Calculated properties

r2SCAN+rVV10 with HSE06 band edges predicts that an Al-on-Sb antisite defect in B3 AlSb (in the growth regime where the defect forms most readily) (remark: further charges may be stable) has a formation energy with Fermi level in mid gap of 2.07 eV. r²SCAN gives Sr2ZrO4 (space group Pbam) a rms displacement at 298 K (Sr, a) of 0.071 Å, a rms displacement at 298 K (Sr, b) of 0.086 Å, a rms displacement at 298 K (Sr, c) of 0.068 Å, a rms displacement at 298 K (Zr, a) of 0.073 Å, a rms displacement at 298 K (Zr, b) of 0.062 Å and a rms displacement at 298 K (Zr, c) of 0.066 Å. r²SCAN predicts that NbCoNiGa (space group F-43m) has a states at the Fermi level of 0.52 per eV per atom. rVV10 gives O (space group P42/mnm) (at 3 GPa) (remark: doubtful: two programs disagree under rVV10) a lowest optical phonon at the zone centre (negative if imaginary) of 58.60 cm⁻¹. r²SCAN gives TiNi2In5 (space group I4/mmm) a bulk modulus of 95 GPa. r2SCAN+U predicts that BaMnP2O7 (space group P21/c) (evaluated at temperature T = 300 K) has a frequency below which heat is carried (50%) of 41 cm-1 and a frequency below which heat is carried (90%) of 144 cm-1. GGA-PBEsol predicts that K3SbS3 (space group R3m) has a lowest optical phonon at the zone centre (negative if imaginary) of 65.07 cm⁻¹, a mean electronic relative permittivity of 4.162, a long-wavelength refractive index (mean over directions) of 2.040 and a birefringence (extraordinary less ordinary index) of -0.212. r2SCAN+U shifted to the HSE06 gap gives K2VF6 (space group C2/m) an onset of direct absorption at 1 per μm of 3.38 eV, a calculated onset above band gap of 0.15 eV, an onset of direct absorption at 10 per μm of 6.25 eV, a direct absorption at 589 nm of 0.00 per μm and an efficiency of an ideal solar cell 0.5 μm thick by direct absorption of 0.7 %. r²SCAN predicts that Ge3Si (space group P-4m2) has an electron density of states mass of 0.22 m_e, an effective density of conduction states at 300 K of 2.5e+18 per cm³, a distance to the next conduction band of 0.46 eV, a hole mass of 0.25 m_e, a hole density of states mass of 0.66 m_e and an effective density of valence states at 300 K of 1.3e+19 per cm³. r²SCAN gives HfZr3Sn2C2 (space group P3m1) a bulk modulus of 139 GPa. r²SCAN predicts that YIrAl11 (space group C2/m) has a permittivity at 633 nm (ε1) of -20 and a permittivity at 633 nm (ε2) of 29. GGA-PBEsol gives NaSrSb (space group F-43m) a mean electron effective mass of 0.18 m_e. r²SCAN predicts that Ti3Pt2Ga3 (space group P-62m) has a field gradient Vzz (Ti) of 4.77 ×10²¹ V/m², a field gradient's asymmetry (Ti) of 0.12, a quadrupole coupling size (Ti) of 28.5 MHz, a highest NQR line (Ti) of 6.10 MHz, a field gradient Vzz (Ga) of -7.30 ×10²¹ V/m² and a field gradient's asymmetry (Ga) of 0.56. r2SCAN+rVV10 gives HoCoGa3Ge (space group I4/mmm) a shear modulus of 53 GPa and a Young's modulus of 134 GPa. r2SCAN+rVV10 predicts that AsOBr (space group C2) has an elastic constant (C44) of 10.9 GPa, an elastic constant (C55) of 10.7 GPa, an elastic constant (C66) of 2.9 GPa, an elastic constant (C15) of -6.3 GPa, an elastic constant (C25) of -0.3 GPa and an elastic constant (C35) of -6.5 GPa. r2SCAN+rVV10 with HSE06 band edges gives BaSiN2(010) deposited on Zr3GeO8(101) a valence offset (film less substrate) of 2.99 eV and a conduction offset (film less substrate) of 1.42 eV. r²SCAN gives AgCmS2 (space group P21/c) a volume of 21.3 Å³/atom. r2SCAN+rVV10 gives Rb3ZnBr5 (space group Pnma) a bulk modulus of 16 GPa. GGA-PBEsol predicts that CuHg2AlS4 (space group I-4) has an elastic constant C33 of 88.23 GPa, an elastic constant C44 of 33.22 GPa, a Poisson's ratio (Hill average) of 0.353, a longitudinal speed of sound in a polycrystal of 4.174 km/s, a transverse speed of sound in a polycrystal of 1.988 km/s and an elastic Debye temperature of 239.7 K. r²SCAN gives CsRbAt2O6 (space group Pm) an energy above hull of 4 meV/atom, a density of 6.56 g/cm³ and a formation energy with spin-orbit coupling of -0.870 eV/atom. r²SCAN gives WRe9Ru2Os3 (space group P-62m) a density of 20.13 g/cm³, an energy above competing phases of 43 meV/atom, a cohesive energy of 7.55 eV/atom and a states at Fermi level of 0.73 per eV per atom. r²SCAN gives Ca3Ag2Ga7 (space group R-3m) a unscreened plasma energy of free electrons of 5.55 eV, a least unscreened plasma energy over polarisations of 4.26 eV, a lowest plasmon of 12.72 eV, a plasmonic quality −ε1/ε2 at 633 nm of 0.56, a sunlight absorbed by an opaque piece of 30 % and a daylight through a 10 nm film of 23 %. r2SCAN+rVV10 with HSE06 band edges predicts that a film of Ru7B3(11-20) on LiC(101) (remark: this method failed a lab check: a barrier's change between two metals on one substrate) has an electron barrier of 1.14 eV and a hole barrier of 3.51 eV. r²SCAN gives Ba3LaNb3O12 (space group R3m) an energy above hull of 49 meV/atom, a cohesive energy of 6.57 eV/atom and a density of 6.42 g/cm³. r²SCAN gives SrNiRuB2 (space group I-4m2) a resistivity times mean free path along worst axis of 121 ×10⁻¹⁶ Ω m². r²SCAN predicts that Cs2Cu3HgF12 (space group C2/m) has a volume of 15.6 Å³/atom. r²SCAN predicts that PbGeSeO6 (space group P312) (-0.75% uniaxial deformation along [0001]) has an energy relative to the unstrained cell of 0.333 meV/atom and a uniaxial stress, positive in tension of -0.967 GPa. r2SCAN+rVV10 with HSE06 band edges gives interstitial Cd in MgCd4Te5 (space group I-4m2) (in the growth that favours it most) (remark: further charges may be stable) a formation energy with Fermi level in mid gap of 1.19 eV. r²SCAN predicts that La2Ni2Al (space group P4/mbm) has a quadrupole coupling size (Ni) of 24.4 MHz, a highest NQR line (Ni) of 12.4 MHz, a field gradient Vzz (Al) of 0.97 ×10²¹ V/m², a field gradient's asymmetry (Al) of 0.00, a quadrupole coupling size (Al) of 3.44 MHz and a highest NQR line (Al) of 1.03 MHz. r2SCAN+rVV10 gives KHg2InS4 (space group I222) an electron density of states mass of 0.32 m_e, an effective density of conduction states at 300 K of 4.5e+18 per cm³, a distance to the next conduction band of 2.12 eV, a hole mass of 2.0 m_e, a hole density of states mass of 4.7 m_e and an effective density of valence states at 300 K of 2.5e+20 per cm³. HSE06+SOC predicts that holes in the valence band of GaSiTe3 (space group P-31m) has a highest power factor over relaxation time (with a coefficient of at least 100 microvolt per K, 300 K) of 4.0 ×10¹⁰ W/(m K² s). r2SCAN+SOC gives Ba3Zn2As4 (space group C2/m) (remark: The undoped crystal's own electrons and holes change the coefficient by 10 μV/K or more up to 10²⁰ per cm³ at 300 K, up to 10²⁰ at 600 K and up to 10²⁰ at 900 K, and the second set's often at heavier doping and lower temperature too. Those values, of which some even have their sign reversed, hang on the overlap, and on giving electrons and holes the same relaxation time. r2SCAN can close a real gap. HSE06 gives these bands no gap) a undoped Seebeck coefficient with scattering by density of states (300 K) of -16 μV/K, a undoped Seebeck coefficient with scattering by density of states (600 K) of -29 μV/K and a undoped Seebeck coefficient with scattering by density of states (900 K) of -43 μV/K.